DFT results

compound; symmetry; method; result
lithium monosilicide; Fd-3m; r2SCAN meta-GGA; volume of the conventional unit cell (Z = 8) 239.2 Å³
FeIrSb6 (iron iridium antimonide); C2/m; r2SCAN+rVV10; "volume of the conventional unit cell 785.0 Å³; number of atoms in the cell 32"